formula; symmetry; method; result
orthorhombic GaAgBr4; No. 63; PBE+D3(BJ); "unit cell volume 796.7 Å³; number of formula units Z 4"
hexagonal Al3Cd2Sr; No. 191; DFT (PBEsol); "unit-cell volume 132.1 Å³; number of atoms in the cell 6"